Simulation summary

HfNF in R-3m / r2SCAN+D3(BJ) / frequency of the lowest Γ-point optical mode (negative values denote imaginary frequencies): 117.9 cm^-1 / average high-frequency dielectric constant: 5.085 / polarization-averaged long-wavelength refractive index: 2.255 / double refraction (n_e − n_o): -0.284